Computed values

We ran r²SCAN on the (100) surface of TiMo2Al2 (space group P4/mbm) (10.1 Å film) and found that its nearest-neighbor distance averaged over all atoms is 2.544 Å, its film thickness measured between the outermost atomic centers is 8.887 Å and its separation of the closest pair of atoms is 2.479 Å.

We ran r²SCAN on Cu3AsTe4 (space group I-42m) (ε = +2% along [100], all other strain components zero) and found that its nearest-neighbor distance averaged over all atoms is 2.578 Å, its min. Cu–1NN distance is 2.555 Å and its distance from Cu to its farthest first-shell neighbor is 2.581 Å.

We ran GGA-PBEsol on Ti3Te4 (space group C2/m) (at the lattice parameters of Ga3Te4) and found that its nearest-neighbor distance averaged over all atoms is 2.734 Å and its average distance from the Ti site to its first coordination shell is 2.869 Å.

We ran r²SCAN on NiGaP (space group F-43m) (at the lattice parameters of NiAlP) and found that its nearest-neighbor distance averaged over all atoms is 2.349 Å and its mean Ga-site bond distance (CN = 4) is 2.349 Å.

When InAsS (space group C2/m) (at the lattice parameters of InSbS) is calculated with r2SCAN+D3(BJ), the nearest-neighbor distance averaged over all atoms is 2.567 Å and the mean As-site bond distance (CN = 3) is 2.606 Å.

When a (11-20) slab of PtAg2Cu3 (space group R3m) (d_slab = 4.1 Å) is calculated with r²SCAN, the nearest-neighbor distance averaged over all atoms is 2.520 Å, the film thickness measured between the outermost atomic centers is 2.885 Å and the separation of the closest pair of atoms is 2.331 Å.

We ran r²SCAN on a (001) slab of TiTa (space group P4/nmm) (d_slab = 12.9 Å) and found that its nearest-neighbor distance averaged over all atoms is 2.803 Å, its film thickness measured between the outermost atomic centers is 11.13 Å and its separation of the closest pair of atoms is 2.775 Å.

When K2ThGeSeS3 (space group Pm) (at the lattice parameters of K2ThSnSeS3) is calculated with r²SCAN, the nearest-neighbor distance averaged over all atoms is 2.828 Å and the mean Ge-site bond distance (CN = 6) is 2.923 Å.

We ran r²SCAN on a (100) slab of LaRhGa (space group P4/nmm) (d_slab = 6.4 Å) and found that its nearest-neighbor distance averaged over all atoms is 2.656 Å, its film thickness measured between the outermost atomic centers is 4.667 Å and its separation of the closest pair of atoms is 2.515 Å.

When CrGe (space group P2_13) (+1.5% (001) biaxial strain, out-of-plane dimension fixed) is calculated with r²SCAN, the nearest-neighbor distance averaged over all atoms is 2.490 Å, the min. Ge–1NN distance is 2.490 Å and the distance from Ge to its farthest first-shell neighbor is 3.017 Å.

When ordered SnS0.25Se0.75 (space group C2/m) (ε = -2.4% along [001], all other strain components zero) is calculated with r²SCAN, the nearest-neighbor distance averaged over all atoms is 2.918 Å, the min. Sn–1NN distance is 2.891 Å and the distance from Sn to its farthest first-shell neighbor is 2.994 Å.

We ran r2SCAN+D3(BJ) on a 2D form of Ti2Sn3S4Se6 (space group Cm) (1 layer thick) and found that its nearest-neighbor distance averaged over all atoms is 2.543 Å, its out-of-plane distance between the outermost atoms is 3.313 Å, its unit-cell parameter a is 3.662 Å and its lattice parameter b is 31.81 Å.

When Fe6Mn5Ni (space group Immm) (at the lattice parameters of Fe6Pt5Ni) is calculated with GGA-PBEsol, the nearest-neighbor distance averaged over all atoms is 2.618 Å and the mean Mn-site bond distance (CN = 12) is 2.641 Å.

When the (001) surface of PtPd2Cu (space group Cmcm) (3.8 Å film) is calculated with r²SCAN, the nearest-neighbor distance averaged over all atoms is 2.571 Å, the film thickness measured between the outermost atomic centers is 1.968 Å and the separation of the closest pair of atoms is 2.540 Å.

We ran r²SCAN on Ni2Si (space group Fm-3m) (on the lattice of Ir2Si) and found that its nearest-neighbor distance averaged over all atoms is 2.429 Å and its mean Ni-site bond distance (CN = 4) is 2.429 Å.

When a (010) surface slab of Ag5Cu (thickness ≈ 8 Å, indexed as {11-20} in the underlying hexagonal cell, Au substituted for the outermost Ag) is calculated with GGA-PBEsol, the nearest-neighbor distance averaged over all atoms is 2.647 Å, the out-of-plane distance between the outermost atoms is 7.057 Å and the nearest-neighbour separation between a substitutional atom and the host film is 2.583 Å.